Computed values

DFT (r2SCAN) gives RbPd(SO4)2 (P-1) a ΔHf of -1.34 eV per atom. DFT (r2SCAN) predicts that lithium gadolinium gold oxide (LiGd4AuO8) (Cmmm) has a 5d orbital population per Gd atom (occupied states) of 1.2, a band center ε_5d − E_VBM of occupied Gd states of -2.51 eV, a 4f orbital population per Gd atom (occupied states) of 7.1, a band center ε_4f − E_VBM of occupied Gd states of -2.40 eV, a 5d orbital population per Au atom (occupied states) of 8.7 and a band center ε_5d − E_VBM of occupied Au states of -4.53 eV. DFT (r2SCAN) predicts that La2O(CN2)2 (C2/c) has a hole effective mass at 3° from the normal to the ab plane of 1.0 m0, a hole effective mass along b of 3.7 m0 and a mh* (3° from a) of 4.0 m0. r2SCAN+rVV10 predicts that NaTl2SbS4 (Pmn2_1) has a Bader volume averaged over Na sites of 10.5 Å³, a Bader volume averaged over Tl sites of 32.4 Å³, a Bader volume averaged over Sb sites of 19.2 Å³ and a Bader volume averaged over S sites of 35.3 Å³. DFT (r2SCAN) gives cesium tetraperoxotantalate(V) (Cs3Ta(O2)4) (I-42m) a max. phonon frequency of 898 1/cm, an average phonon frequency of 300 1/cm, a first-moment Debye temperature of 575 K, a largest phonon band gap of 301 1/cm, a vibrational zero-point energy of 55.7 meV atom⁻¹ and a gravimetric heat capacity at constant volume (298 K) of 0.340 J/g·K. HSEsol gives B7As3Sb4 (R3) (-3.6% (0001) biaxial strain) a calculated direct gap Eg,dir of 2.244 eV. r2SCAN+rVV10 gives cesium indium antimonide (Cs3In10Sb7) (Cc) a ΔHf of -0.36 eV per atom. r2SCAN+rVV10 gives Pb incorporated on the Bi sublattice (5-fold site) in intermetallic Ba2SrPd4Bi3 (C222) (1 in every 9 substituted) a N(E) within ~0.4 eV of EF of 0.453 states/eV per atom. DFT (r2SCAN) predicts that zirconium nickel palladium arsenide (Zr3NiPd3As4) (Pm) has a stiffness coefficient c46 of 0.5 GPa. DFT (r2SCAN) predicts that X2-scandium monosilicate (+1.5% (001) biaxial strain) has an a-axis lattice constant of 13.91 angstrom, a unit-cell parameter b of 6.535 angstrom, a unit-cell parameter c of 9.848 angstrom, a mass per unit volume of 3.455 g/cm^3, a mean nearest-neighbour (NN) spacing of 1.778 angstrom and a shortest bond length from O to its first coordination sphere of 1.624 angstrom. In the lab, unstrained Sc2SiO5 (C2/c) shows a density of 3.49 g/cm³. DFT (r2SCAN) gives Y incorporated on the Hf sublattice next to Sr incorporated on the Hf sublattice in hafnium zirconate (HfZrO4) (Pc) (ordered mixed crystal) an E(-/0) - E_VBM of 0.21 eV and an E(3-/-) - E_VBM of 0.64 eV. DFT (r2SCAN) predicts that intermetallic Pd4Zn3Al2 (C2/m) has a width of the hyperbolic frequency range of 0.00 eV and an average interband ε₂ between 800 and 2500 nm of 27. r2SCAN+U gives CuBO2 delafossite a net spin moment of 0.00 μ_B/atom. DFT (r2SCAN) gives LaPd2Cu (Pnma) a reflectivity at 450 nm of 50 %, a reflectivity at 550 nm of 49 %, a reflectivity at 633 nm of 49 % and a reflectivity at 650 nm of 49 %. DFT (r2SCAN) gives FrTaTeO6 (P312) a DOS effective mass md* of the conduction band of 0.94 m0, an effective DOS Nc (T = 300 K) of 2.3e+19 per cm³, a splitting between the lowest and second-lowest conduction bands of 2.52 eV, an effective mass of holes of 2.1 m0, a DOS effective mass m*_DOS (holes) of 2.1 m0 and a hole effective density of states (Nv) at 300 K of 7.9e+19 per cm³. hybrid DFT (HSE06) gives a (11-20) thin film of rubidium yttrium scandium sulfide (Rb2YScS4) (about 8 Å thick, with sodium in place of the outermost rubidium) a calculated band gap of 3.46 eV. DFT (r2SCAN) predicts that intermetallic ScRuCuAl (Pmmm) has a reflectivity at 450 nm of 43 %, a reflectivity at 550 nm of 49 %, a reflectivity at 633 nm of 51 % and a reflectivity at 650 nm of 50 %. r2SCAN+rVV10 shifted to the HSE06 gap predicts that cesium cerium dysprosium sulfide (Cs3Ce2DyS6) (C2/m) has a long-wavelength refractive index of 2.02, a high-frequency dielectric constant of 4.07, a n at 589 nm of 2.07, an optical birefringence (λ → ∞) of 0.062, a birefringence at a wavelength of 589 nm of 0.073 and an Abbe number Vd of 23. r2SCAN+rVV10 gives RbMgAsO4·6H2O (Pmn2_1) a calculated band gap of 5.01 eV. hybrid DFT (HSE06) predicts that indium aluminum gallium selenide (In2AlGaSe6) (P1) (under uniaxial strain of +2.25% in the [001] direction) has a volume of 28.1 Å3/atom. DFT (r2SCAN) predicts that tungsten germanide (W3Ge4) (I4/mmm) has an average vacancy-set energy of 1.72 eV. hybrid DFT (HSE06) gives intermetallic Zr3Zn (Pmmm) a min. optical phonon freq. at Γ (imag. as negative) of 107.4 1/cm. DFT (r2SCAN) predicts that BaSrZn4 (Immm) has a stiffness coefficient c44 of 11.7 GPa, a stiffness coefficient c55 of 13.8 GPa and a stiffness coefficient c66 of 13.9 GPa. r2SCAN+U predicts that AgCoRhF6 (P312) (at 300 K) has a phonon thermal conductivity (κph) of 1.9 W/m-K, a κ_lat without phonon-isotope scattering of 1.9 W/m-K, a lattice thermal conductivity κL for 100 nm grains of 1.6 W/m-K, a thermal diffusivity of the lattice of 0.77 mm²/s, a heat capacity at constant volume (Cv) of 2.50 MJ/(m³ K) and a mode-heat-capacity-weighted average anharmonic linewidth as a percentage of frequency of 3.0.